DFT results

Within DFT-PBEsol, Li4HI3 (Pm-3m) is found to have a unit cell volume (Z = 1) of 185.5 Å³. Te-I was studied in PBEsol+SOC, where its unit cell volume equals 96.46 Å³, its number of atoms in the cell equals 3 and its volume per atom equals 32.15 Å³. zinc blende Si$_{0.5}$Ge$_{0.5}$ was studied in WC, where its unit cell volume (8 atoms) equals 171.5 Å³ and its volume per atom equals 21.44 Å³. Bi$_{3}$SbO$_{2}$S$_{4}$ (No. 8) was studied in DFT-PBEsol, where its unit cell volume (20 atoms) equals 434.2 Å³ and its volume per atom equals 21.71 Å³. LiZrNO (P-6m2) was studied in DFT-PBEsol, where its unit cell volume equals 48.19 Å³ and its number of formula units Z equals 1. Within DFT-r2SCAN, BGaAs2 (P-4m2) is found to have a unit cell volume of 72.17 Å³, a number of atoms in the cell of 4 and a volume per atom of 18.04 Å³. Within DFT-PBEsol, Cr$_{4}$MoN$_{5}$ (No. 187) is found to have a unit cell volume (10 atoms) of 82.58 Å³ and a volume per atom of 8.258 Å³. Within DFT-r2SCAN, Sr$_{2}$CuO$_{3}$ (No. 71) is found to have a unit cell volume (12 atoms) of 173.6 Å³ and a volume per atom of 14.47 Å³. Hg$_{2}$ZnSe$_{3}$ (No. 156) was studied in DFT-PBEsol, where its unit cell volume (6 atoms) equals 159.5 Å³. CuVO3 (Im-3) was studied in DFT-r2SCAN, where its unit cell volume equals 375.3 Å³, its number of formula units Z equals 8 and its volume per atom equals 9.382 Å³. Within DFT-PBE, Ta$_{2}$W$_{2}$C$_{3}$N (No. 42) is found to have a unit cell volume of 349.6 Å³, a number of atoms in the cell of 32 and a volume per atom of 10.93 Å³. RbSb$_{2}$O$_{3}$Br (No. 160) was studied in r2SCAN+rVV10, where its unit cell volume (hexagonal axes) equals 509.5 Å³ and its number of atoms in the cell equals 21. Within DFT-r2SCAN, PrCd$_{2}$ (No. 191) is found to have a unit cell volume (3 atoms) of 78.27 Å³. Within DFT-PBEsol, Y$_{3}$UBi$_{4}$ (No. 221) is found to have a unit cell volume of 243.1 Å³ and a number of formula units Z of 1. Within HSE06+D3(BJ), C$_{2}$H$_{6}$Cu (No. 14) is found to have a unit cell volume (18 atoms) of 134.4 Å³ and a volume per atom of 7.466 Å³. Mg$_{2}$Pd$_{21}$P$_{6}$ (No. 225) was studied in DFT-r2SCAN, where its unit cell volume equals 1730 Å³ and its number of atoms in the cell equals 116. TaNi$_{9}$In$_{2}$ (No. 123) was studied in DFT-r2SCAN, where its unit cell volume (12 atoms) equals 148.6 Å³ and its volume per atom equals 12.38 Å³. Ta$_{2}$Nb$_{5}$W$_{5}$ (No. 12) was studied in DFT-r2SCAN, where its unit cell volume equals 408.0 Å³ and its number of atoms in the cell equals 24. Sr$_{2}$CdO$_{2}$I$_{2}$ (No. 12) was studied in r2SCAN+rVV10, where its unit cell volume equals 356.2 Å³, its number of atoms in the cell equals 14 and its volume per atom equals 25.44 Å³. Within DFT-PBEsol, Pd$_{3}$Hf (No. 221) is found to have a unit cell volume (4 atoms) of 61.65 Å³. Hg2Ag3 (C2/m) was studied in DFT-HSE06, where its unit cell volume (10 atoms) equals 193.4 Å³. ordered Mg$_{0.75}$Hg$_{0.25}$S (No. 65) was studied in DFT-r2SCAN, where its unit cell volume (16 atoms) equals 297.9 Å³. Rb$_{2}$K$_{3}$NaF$_{6}$ (No. 5) was studied in DFT-r2SCAN, where its unit cell volume equals 474.0 Å³ and its number of formula units Z equals 2. CuGaGe$_{2}$N$_{4}$ (No. 82) was studied in DFT-r2SCAN, where its unit cell volume (Z = 2) equals 178.9 Å³.